Calculated properties

crystal	space group	functional	Debye temperature from elastic constants [K]
Cu2CdSnSe2Te2	Fmm2	PBEsol	204.3
Sr3Se2Te	P-3m1	PBEsol	244.9